First-principles data

r2SCAN gives NdNiAl [P-62m] a net transport spin polarization along the majority-spin direction of 0.00 %, a smallest principal plasma frequency of 2.45 eV, an intraband plasma frequency maximised over crystal directions of 4.03 eV, a resistivity–mean free path product of 18.1 10⁻¹⁶ Ω m², a ρλ figure of merit along the optimum axis of 10.8 10⁻¹⁶ Ω m² and a ρ<sub>0λ</sub> along the worst transport axis of 27.2 10⁻¹⁶ Ω m². r2SCAN predicts that Y<sub>3</sub>HfN<sub>4</sub> [Cmmm] has a net transport spin polarization along the majority-spin direction of 0.00 %, a smallest principal plasma frequency of 4.74 eV, an intraband plasma frequency maximised over crystal directions of 5.01 eV, a resistivity–mean free path product of 19.0 10⁻¹⁶ Ω m², a ρλ figure of merit along the optimum axis of 18.3 10⁻¹⁶ Ω m² and a ρ<sub>0λ</sub> along the worst transport axis of 20.4 10⁻¹⁶ Ω m². r2SCAN gives PtSi<sub>2</sub> [Pa-3] a net transport spin polarization along the majority-spin direction of 0.00 %, a smallest principal plasma frequency of 5.21 eV, an intraband plasma frequency maximised over crystal directions of 5.21 eV, a resistivity–mean free path product of 11.8 10⁻¹⁶ Ω m², a ρλ figure of merit along the optimum axis of 11.8 10⁻¹⁶ Ω m² and a ρ<sub>0λ</sub> along the worst transport axis of 11.8 10⁻¹⁶ Ω m². r2SCAN gives TiV3 [Fm-3m] a net transport spin polarization along the majority-spin direction of 17 %, a smallest principal plasma frequency of 4.69 eV, an intraband plasma frequency maximised over crystal directions of 4.69 eV, a resistivity–mean free path product of 7.9 10⁻¹⁶ Ω m², a ρλ figure of merit along the optimum axis of 7.9 10⁻¹⁶ Ω m² and a ρ<sub>0λ</sub> along the worst transport axis of 7.9 10⁻¹⁶ Ω m². r2SCAN predicts that ZrTi<sub>3</sub> [Pmmn] has a net transport spin polarization along the majority-spin direction of 0.00 %, a smallest principal plasma frequency of 3.21 eV, an intraband plasma frequency maximised over crystal directions of 3.32 eV, a resistivity–mean free path product of 14.4 10⁻¹⁶ Ω m², a ρλ figure of merit along the optimum axis of 13.1 10⁻¹⁶ Ω m² and a ρ<sub>0λ</sub> along the worst transport axis of 15.6 10⁻¹⁶ Ω m². r2SCAN predicts that RbKBi<sub>2</sub>O<sub>6</sub> [P4/mmm] has a net transport spin polarization along the majority-spin direction of 0.00 %, a smallest principal plasma frequency of 2.49 eV, an intraband plasma frequency maximised over crystal directions of 2.50 eV, a resistivity–mean free path product of 33.9 10⁻¹⁶ Ω m², a ρλ figure of merit along the optimum axis of 33.4 10⁻¹⁶ Ω m² and a ρ<sub>0λ</sub> along the worst transport axis of 34.8 10⁻¹⁶ Ω m². r2SCAN+rVV10 gives CoTaTe<sub>5</sub> [Cmcm] a net transport spin polarization along the majority-spin direction of 0.00 %, a r.m.s. velocity on the Fermi surface of 4.52 10⁵ m/s, a smallest principal plasma frequency of 1.98 eV, a resistivity–mean free path product of 28.3 10⁻¹⁶ Ω m², a ρλ figure of merit along the optimum axis of 15.4 10⁻¹⁶ Ω m² and a ρ<sub>0λ</sub> along the worst transport axis of 53.8 10⁻¹⁶ Ω m².